First-principles data

BaCuGeIn$_{2}$ [I4mm]
functional: r²SCAN
absorption of a small sphere in water (400 to 700 nm): 12 μm²/μm³
absorption of a small sphere in water (700 to 1350 nm): 5.7 μm²/μm³

InMgTe$_{3}$Y [Cmcm]
functional: r2SCAN+rVV10
distance to the next valence band: 0.23 eV

AsGeTe$_{2}$ [Pmmm], (111) facet, terminated by a half-occupied layer of GeTe over AsTe
functional: r2SCAN+rVV10
work function: 4.23 eV

CrGa [Pm-3m]
functional: MACE-MPA-0 (machine-learned potential)
bulk modulus: 103 GPa